When BaV4O9 (P2/c) (at 300 K) is calculated with r2SCAN+U, the wavenumber below which modes carry 50% of the heat in a polycrystal with 100 nm grains is 83 cm⁻¹ and the wavenumber below which modes carry 90% of the heat in a polycrystal with 100 nm grains is 275 cm⁻¹.
We ran r2SCAN on cotunnite-type thorium(IV) sulfide (temperature: 600 K) and found that its wavenumber below which modes carry 50% of the heat in a polycrystal with 100 nm grains is 51 cm⁻¹ and its wavenumber below which modes carry 90% of the heat in a polycrystal with 100 nm grains is 217 cm⁻¹.
We ran r2SCAN+rVV10 on Mg₂Cd₂Te₃Se (C2) (temperature: 300 K) and found that its wavenumber below which modes carry 50% of the heat in a polycrystal with 100 nm grains is 33 cm⁻¹ and its wavenumber below which modes carry 90% of the heat in a polycrystal with 100 nm grains is 85 cm⁻¹.
When Sr₂SnN₂ (Cmce) (temperature: 300 K) is calculated with r2SCAN, the wavenumber below which modes carry 50% of the heat in a polycrystal with 100 nm grains is 62 cm⁻¹ and the wavenumber below which modes carry 90% of the heat in a polycrystal with 100 nm grains is 149 cm⁻¹.
We ran r2SCAN on CuInW2O8 (C2/c) (at 600 K) and found that its wavenumber below which modes carry 50% of the heat in a polycrystal with 100 nm grains is 61 cm⁻¹ and its wavenumber below which modes carry 90% of the heat in a polycrystal with 100 nm grains is 400 cm⁻¹.
When AlH3 (R-3c) (at 600 K) is calculated with r2SCAN, the wavenumber below which modes carry 50% of the heat in a polycrystal with 100 nm grains is 188 cm⁻¹ and the wavenumber below which modes carry 90% of the heat in a polycrystal with 100 nm grains is 304 cm⁻¹.
When AuCrS₄ (P2/m) (temperature: 300 K) is calculated with r2SCAN, the wavenumber below which modes carry 50% of the heat in a polycrystal with 100 nm grains is 93 cm⁻¹ and the wavenumber below which modes carry 90% of the heat in a polycrystal with 100 nm grains is 176 cm⁻¹.
We ran r2SCAN+rVV10 on SrCaMgAsP (Cmc2₁) (temperature: 300 K) and found that its wavenumber below which modes carry 50% of the heat in a polycrystal with 100 nm grains is 66 cm⁻¹ and its wavenumber below which modes carry 90% of the heat in a polycrystal with 100 nm grains is 180 cm⁻¹.